Calculated properties

Task: estimate the self-consistent phonons (a learned potential corrected by r2SCAN, on DFT's structure as the potential relaxed it when warm) result for Ag2HgGeSe2S2 (#5) (temperature: 300).
Answer: static frequency of the softest supercell mode at 300 K from SCPH with an r2SCAN-corrected MLIP 15 cm^-1, static frequency of the softest cell-doubling mode at 300 K (SCPH, r2SCAN-corrected potential) 15 cm^-1, static SCPH frequency of the lowest zone-center optical mode at 300 K using an r2SCAN-corrected MLIP 22 cm^-1, static frequency of the lowest zone-center optical phonon, if polar, at 300 K (SCPH, r2SCAN-corrected potential) 22 cm^-1, lattice anharmonicity σ for thermal plus zero-point displacements at 300 K by SCPH with an r2SCAN-corrected machine-learning force field 0.34 and equilibrium volume at 300 K (SCPH, r2SCAN-corrected MLIP) 24.81 Å³ per atom

Q: What does self-consistent phonons (a learned potential corrected by r2SCAN, on DFT's structure as the potential relaxed it when warm) give for RbAuAl2Te4 (#15) (temperature: 300)?
A: The static frequency of the softest supercell mode at 300 K from SCPH with an r2SCAN-corrected MLIP is 10 cm^-1, the static frequency of the softest cell-doubling mode at 300 K (SCPH, r2SCAN-corrected potential) is 12 cm^-1, the static SCPH frequency of the lowest zone-center optical mode at 300 K using an r2SCAN-corrected MLIP is 10 cm^-1, the lattice anharmonicity σ for thermal plus zero-point displacements at 300 K by SCPH with an r2SCAN-corrected machine-learning force field is 0.25, the equilibrium volume at 300 K (SCPH, r2SCAN-corrected MLIP) is 39.10 Å³ per atom and the vibrational contribution to the free energy at 300 K by SCPH with an interatomic potential corrected to the r2SCAN level is -57.8 meV/atom.

Task: estimate the self-consistent phonons (a learned potential corrected by r2SCAN+rVV10, on DFT's structure as the potential relaxed it when warm) result for HgAl2Si3As4 (C2) (temperature: 300).
Answer: static frequency of the softest supercell mode at 300 K from SCPH with an r2SCAN-corrected MLIP 36 cm^-1, static frequency of the softest cell-doubling mode at 300 K (SCPH, r2SCAN-corrected potential) 40 cm^-1, static SCPH frequency of the lowest zone-center optical mode at 300 K using an r2SCAN-corrected MLIP 58 cm^-1, static frequency of the lowest zone-center optical phonon, if polar, at 300 K (SCPH, r2SCAN-corrected potential) 58 cm^-1, anharmonicity score σ^A at 300 K from SCPH using an r2SCAN+rVV10-corrected MLIP 0.19 and equilibrium volume at 300 K (SCPH, r2SCAN-corrected MLIP) 22.75 Å³ per atom